Crystal	Symmetry	Case	Theory	Result
ZrCuSiAs-type LaZnAsO	-	Mg-for-La substitution, in the growth that favours it most	r2SCAN with HSE06 band edges	ΔEf(q = 0) with the Fermi energy at the VBM 1.70 eV; ΔEf(q = -1) with the Fermi energy at the VBM 1.71 eV
monoclinic Mg2CdTe3	Cc	-	r2SCAN+rVV10 shifted to the HSE06 gap	refractive index extrapolated to infinite wavelength 2.39; ion-clamped dielectric constant 5.73; n(589 nm) 2.58; optical birefringence (λ → ∞) 0.004; birefringence at 589 nm 0.008; direct absorption onset at α = 1 μm⁻¹ 2.74 eV